crystal & space group & case & method & vacancy formation energy of the most electronegative element [eV] & vacancy-induced Δμ_tot [Bohr magnetons] \\
\hline
In2TeSe4 & I4/m & neutral Se vacancy & r²SCAN+rVV10 & 1.72 & 0.00 \\